AgZnGa₂ intermetallic in No. 15
functional: r2SCAN
interband ε_2 at 3 eV: 13
interband ε_2 at 5 eV: 2.9